First-principles data

r2SCAN+rVV10 shifted to the HSE06 gap predicts that Cu2TiSe3 (P21/m) has a refractive index at 589 nm (at 34° from c) of 3.23, a refractive index at 589 nm (along b) of 3.48 and a refractive index at 589 nm (at 45° from a) of 4.73.

r2SCAN shifted to the HSE06 gap + SOC predicts that NaBiWO8Se (#82) has a refractive index at 589 nm (across c) of 2.13 and a refractive index at 589 nm (along c) of 2.12.

r2SCAN shifted to the HSE06 gap predicts that TcCa3O6 (#148) has a refractive index at 589 nm (across c) of 0.88 and a refractive index at 589 nm (along c) of 1.14.

r2SCAN+rVV10 shifted to the HSE06 gap gives MgSn2Br6 (C2/m) a refractive index at 589 nm (at 21° from c) of 2.28, a refractive index at 589 nm (along b) of 2.37 and a refractive index at 589 nm (at 20° from a) of 2.38.

r2SCAN+rVV10 shifted to the HSE06 gap predicts that GaKTe3 (#1) has a refractive index at 589 nm (at 43° from b) of 2.65, a refractive index at 589 nm (at 25° from c) of 2.98 and a refractive index at 589 nm (at 45° from a) of 3.32.

r2SCAN+rVV10 shifted to the HSE06 gap gives Ag3TeS3I (#160) a refractive index at 589 nm (across c) of 3.14 and a refractive index at 589 nm (along c) of 2.99.

r2SCAN+rVV10 shifted to the HSE06 gap gives TaS4 (C2/c) a refractive index at 589 nm (along b) of 2.79, a refractive index at 589 nm (at 4° from c) of 2.84 and a refractive index at 589 nm (nearly perpendicular to the bc plane) of 4.23.

r2SCAN shifted to the HSE06 gap gives PdBaIO6 (#5) a refractive index at 589 nm (along c) of 1.95, a refractive index at 589 nm (at 21° from b) of 2.27 and a refractive index at 589 nm (at 21° from a) of 2.33.